{"formula": "zinc-blende Ge0.5Si0.5", "case": "Zn at an interstitial site, under the most favorable growth conditions for the defect", "xc": "r2SCAN with HSE06 band edges", "remark": "further charges may be stable", "energy of formation for net charge 0 with the electron chemical potential at the VBM [eV]": 2.54}
{"formula": "ordered Sn0.875Ge0.125O2", "sg": "Immm, no. 71", "case": "Ge self-interstitial, under the most favorable growth conditions for the defect", "xc": "r2SCAN with HSE06 band edges", "remark": "further charges may be stable", "energy of formation for net charge +4 with the electron chemical potential at the VBM [eV]": -6.75, "energy of formation for net charge 0 with the electron chemical potential at the VBM [eV]": 3.88}
{"formula": "CuBSe2", "sg": "Pna21, no. 33", "case": "B-site Si, under the most favorable growth conditions for the defect", "xc": "r2SCAN with HSE06 band edges", "energy of formation for net charge +1 with the electron chemical potential at the VBM [eV]": 0.58, "energy of formation for net charge 0 with the electron chemical potential at the VBM [eV]": 2.30, "energy of formation for net charge -1 with the electron chemical potential at the VBM [eV]": 3.40}
{"formula": "clinoenstatite (MgSiO3)", "sg": "P21/c, no. 14", "case": "Si vacancy, 4e site, x = 0.46, y = 0.16, z = 0.25, in the growth limit that most favours the defect", "xc": "r2SCAN with HSE06 band edges", "remark": "further charges may be stable", "energy of formation for net charge +2 with the electron chemical potential at the VBM [eV]": 3.80, "energy of formation for net charge +1 with the electron chemical potential at the VBM [eV]": 4.38, "energy of formation for net charge 0 with the electron chemical potential at the VBM [eV]": 6.14, "energy of formation for net charge -1 with the electron chemical potential at the VBM [eV]": 9.38, "energy of formation for net charge -3 with the electron chemical potential at the VBM [eV]": 14.98, "energy of formation for net charge -4 with the electron chemical potential at the VBM [eV]": 18.98}
{"formula": "Al2CuAgTe4", "sg": "I-4, no. 82", "case": "Te-site F, under the most favorable growth conditions for the defect", "xc": "r2SCAN+rVV10 with HSE06 band edges", "energy of formation for net charge +1 with the electron chemical potential at the VBM [eV]": 1.66, "energy of formation for net charge 0 with the electron chemical potential at the VBM [eV]": 2.97, "energy of formation for net charge -1 with the electron chemical potential at the VBM [eV]": 3.87, "energy of formation for net charge -2 with the electron chemical potential at the VBM [eV]": 5.83, "energy of formation for net charge -3 with the electron chemical potential at the VBM [eV]": 8.14}
{"formula": "TaAgS3", "sg": "Cmcm, no. 63", "case": "Ag-site Sr, under the most favorable growth conditions for the defect", "xc": "r2SCAN with HSE06 band edges", "energy of formation for net charge +1 with the electron chemical potential at the VBM [eV]": 1.12, "energy of formation for net charge 0 with the electron chemical potential at the VBM [eV]": 1.48}
{"formula": "Ga2Ca5Sb6", "sg": "Pbam, no. 55", "case": "Sb-site Ge, 4h position, fractional coordinates 0.02, 0.4, 0.5, optimal growth conditions for forming this defect", "xc": "r2SCAN+rVV10 with HSE06 band edges", "remark": "further charges may be stable", "energy of formation for net charge +1 with the electron chemical potential at the VBM [eV]": 0.44, "energy of formation for net charge 0 with the electron chemical potential at the VBM [eV]": 0.29, "energy of formation for net charge -1 with the electron chemical potential at the VBM [eV]": 0.45}
{"formula": "arsenopyrite-type RuSbTe", "case": "Te vacancy, under the most favorable growth conditions for the defect", "xc": "r2SCAN with HSE06 band edges", "remark": "further charges may be stable", "energy of formation for net charge +2 with the electron chemical potential at the VBM [eV]": 2.74, "energy of formation for net charge +1 with the electron chemical potential at the VBM [eV]": 2.77, "energy of formation for net charge 0 with the electron chemical potential at the VBM [eV]": 3.12, "energy of formation for net charge -2 with the electron chemical potential at the VBM [eV]": 4.50}
{"formula": "Zn3O9S2", "sg": "P21/m, no. 11", "case": "O vacancy, 2e site, x = 0.98, y = 0.25, z = 0.51, in the growth limit that most favours the defect", "xc": "r2SCAN with HSE06 band edges", "remark": "further charges may be stable", "energy of formation for net charge +2 with the electron chemical potential at the VBM [eV]": -2.64, "energy of formation for net charge +1 with the electron chemical potential at the VBM [eV]": -0.61, "energy of formation for net charge 0 with the electron chemical potential at the VBM [eV]": 0.97}
{"formula": "Ge2ON2", "sg": "Cmc21", "case": "Sb on Ge's site, in equilibrium with the phases into which the crystal would decompose", "xc": "r2SCAN with HSE06 band edges", "energy of formation for net charge 0 with the electron chemical potential at the VBM [eV]": 3.19, "energy of formation for net charge -1 with the electron chemical potential at the VBM [eV]": 6.42}
{"formula": "delafossite CuYO2", "sg": "R-3m, no. 166", "case": "O self-interstitial, under the most favorable growth conditions for the defect", "xc": "r2SCAN with HSE06 band edges", "remark": "further charges may be stable", "energy of formation for net charge 0 with the electron chemical potential at the VBM [eV]": 0.72, "energy of formation for net charge -1 with the electron chemical potential at the VBM [eV]": 2.69, "energy of formation for net charge -2 with the electron chemical potential at the VBM [eV]": 5.35}
{"formula": "β-PbTeO3", "case": "Te-site Sb, under the most favorable growth conditions for the defect", "xc": "r2SCAN with HSE06 band edges", "energy of formation for net charge +3 with the electron chemical potential at the VBM [eV]": -1.11, "energy of formation for net charge -1 with the electron chemical potential at the VBM [eV]": 2.96}
{"formula": "corundum-type In2O3", "sg": "R-3c", "case": "interstitial H, in the growth that favours it most", "xc": "r2SCAN with HSE06 band edges", "energy of formation for net charge +1 with the electron chemical potential at the VBM [eV]": -1.82, "energy of formation for net charge 0 with the electron chemical potential at the VBM [eV]": 0.90}
{"formula": "Lu2O4", "sg": "C2/m, no. 12", "case": "O-site N, Wyckoff position 4i (0.4, 0, 0.55), chemical potentials set by the decomposition products", "xc": "r2SCAN with HSE06 band edges", "energy of formation for net charge +1 with the electron chemical potential at the VBM [eV]": 2.25, "energy of formation for net charge 0 with the electron chemical potential at the VBM [eV]": 4.28, "energy of formation for net charge -1 with the electron chemical potential at the VBM [eV]": 6.96}
{"formula": "SnAl4Se7", "sg": "Pc, no. 7", "case": "H at an interstitial site, under the most favorable growth conditions for the defect", "xc": "r2SCAN+rVV10 with HSE06 band edges", "energy of formation for net charge +1 with the electron chemical potential at the VBM [eV]": 0.10, "energy of formation for net charge -1 with the electron chemical potential at the VBM [eV]": 3.34}
{"formula": "Ag2GeTe2S", "sg": "Cmc21, no. 36", "case": "Ge-site Sb, under the most favorable growth conditions for the defect", "xc": "r2SCAN+rVV10 with HSE06 band edges", "energy of formation for net charge -1 with the electron chemical potential at the VBM [eV]": 0.89}
{"formula": "molybdenite (MoS2)", "sg": "P63/mmc, no. 194", "case": "Mo-site Er, under the most favorable growth conditions for the defect", "xc": "r2SCAN+rVV10 with HSE06 band edges", "remark": "further charges may be stable", "energy of formation for net charge +1 with the electron chemical potential at the VBM [eV]": 4.40, "energy of formation for net charge 0 with the electron chemical potential at the VBM [eV]": 3.74, "energy of formation for net charge -1 with the electron chemical potential at the VBM [eV]": 3.89}
{"formula": "CuBaSeF", "sg": "P4/nmm, no. 129", "case": "F vacancy, under the most favorable growth conditions for the defect", "xc": "r2SCAN with HSE06 band edges", "energy of formation for net charge +1 with the electron chemical potential at the VBM [eV]": 0.69, "energy of formation for net charge 0 with the electron chemical potential at the VBM [eV]": 2.36}
{"formula": "CdAg2SiSe4", "sg": "I-42m, no. 121", "case": "Se-site F, under the most favorable growth conditions for the defect", "xc": "r2SCAN+rVV10 with HSE06 band edges", "energy of formation for net charge +1 with the electron chemical potential at the VBM [eV]": 0.63, "energy of formation for net charge 0 with the electron chemical potential at the VBM [eV]": 2.01, "energy of formation for net charge -1 with the electron chemical potential at the VBM [eV]": 3.50}
{"formula": "AgYTe2", "sg": "P-421m, no. 113", "case": "Te-site Sb, under the most favorable growth conditions for the defect", "xc": "r2SCAN+rVV10 with HSE06 band edges", "energy of formation for net charge 0 with the electron chemical potential at the VBM [eV]": 1.79, "energy of formation for net charge -1 with the electron chemical potential at the VBM [eV]": 1.81}
{"formula": "palmierite-type Sr3P2O8", "case": "Sr-site Li, 6c site (0, 0, 0.21), most favorable growth conditions for this defect", "xc": "r2SCAN with HSE06 band edges", "remark": "further charges may be stable", "energy of formation for net charge 0 with the electron chemical potential at the VBM [eV]": 1.54, "energy of formation for net charge -1 with the electron chemical potential at the VBM [eV]": 2.92}
{"formula": "Hf2TeS6", "sg": "C2/m", "case": "Ni on Hf's site, in the growth that favours it most", "xc": "r2SCAN+rVV10 with HSE06 band edges", "energy of formation for net charge +1 with the electron chemical potential at the VBM [eV]": 1.65, "energy of formation for net charge 0 with the electron chemical potential at the VBM [eV]": 1.49, "energy of formation for net charge -1 with the electron chemical potential at the VBM [eV]": 2.01, "energy of formation for net charge -2 with the electron chemical potential at the VBM [eV]": 2.78}
{"formula": "Si5O25P6", "sg": "R-3, no. 148", "case": "Cu at an interstitial site, under the most favorable growth conditions for the defect", "xc": "r2SCAN with HSE06 band edges", "energy of formation for net charge +2 with the electron chemical potential at the VBM [eV]": -2.29, "energy of formation for net charge +1 with the electron chemical potential at the VBM [eV]": -1.40, "energy of formation for net charge 0 with the electron chemical potential at the VBM [eV]": 3.93, "energy of formation for net charge -1 with the electron chemical potential at the VBM [eV]": 9.04}
{"formula": "Ag5LaBa2S6", "sg": "C2/m, no. 12", "case": "Ba-site Y, under the most favorable growth conditions for the defect", "xc": "r2SCAN with HSE06 band edges", "energy of formation for net charge +1 with the electron chemical potential at the VBM [eV]": 0.31, "energy of formation for net charge -1 with the electron chemical potential at the VBM [eV]": 4.37}